Calculated properties

chalcopyrite InAlAs2 (I-42d), As 3d5/2 core level / hybrid DFT (HSE06) / core-level-to-VBM binding energy difference: 39.62 eV
ZnC<sub>4</sub>N<sub>6</sub> (Pnma), Zn 2p3/2 core level / hybrid DFT (HSE06) / core-level-to-VBM binding energy difference: 1017.00 eV
SrLaAsSe (R3m), Se 3d core level, reference: 2H-NbSe2, in space group 194 / DFT (r2SCAN) / core-level-to-VBM binding energy difference: 53.27 eV / ΔBE: 0.17 eV / core-level shift in the initial-state approximation: -0.62 eV / screening contribution to the core-level shift: 0.79 eV
Ca3SiO (Imma), Ca 2p core level, reference: calcium, in space group 225 / DFT (r2SCAN) / core-level-to-VBM binding energy difference: 345.87 eV / ΔBE: -0.33 eV / core-level shift in the initial-state approximation: -1.17 eV / screening contribution to the core-level shift: 0.84 eV
PtSeS (P3m1), S 2p3/2 core level / hybrid DFT (HSE06) / core-level-to-VBM binding energy difference: 161.55 eV
ordered Mg<sub>0.125</sub>Cd<sub>0.875</sub>Te (F-43m), Mg 2p3/2 core level / hybrid DFT (HSE06) / core-level-to-VBM binding energy difference: 49.65 eV
FeGa<sub>3</sub> (P4<sub>2</sub>/mnm), Ga 2p core level, reference: gallium, in space group 64 / DFT (r2SCAN) / core-level-to-VBM binding energy difference: 1116.06 eV / ΔBE: -0.34 eV / core-level shift in the initial-state approximation: -0.64 eV / screening contribution to the core-level shift: 0.30 eV
corundum-type Mg<sub>4</sub>Nb<sub>2</sub>O<sub>9</sub>, Nb 3d5/2 core level / hybrid DFT (HSE06) / core-level-to-VBM binding energy difference: 202.99 eV
Sc<sub>2</sub>Ti<sub>2</sub>O<sub>7</sub> (C2/m), Ti 2p core level, reference: titanium, in space group 194 / DFT (r2SCAN) / core-level-to-VBM binding energy difference: 454.61 eV / ΔBE: 0.81 eV / core-level shift in the initial-state approximation: -1.42 eV / screening contribution to the core-level shift: 2.23 eV
La4Ti3O12 (R-3), O 1s core level / hybrid DFT (HSE06) / core-level-to-VBM binding energy difference: 526.11 eV
V<sub>2</sub>Se<sub>9</sub> (C2/c), V 2p core level, reference: vanadium, in space group 229 / DFT (r2SCAN) / core-level-to-VBM binding energy difference: 512.84 eV / ΔBE: 0.74 eV / core-level shift in the initial-state approximation: 0.32 eV / screening contribution to the core-level shift: 0.42 eV
SiC (P63mc), Si 2p core level, reference: silicon, in space group 227 / DFT (r2SCAN) / core-level-to-VBM binding energy difference: 99.12 eV / ΔBE: 0.33 eV / core-level shift in the initial-state approximation: -0.48 eV / screening contribution to the core-level shift: 0.82 eV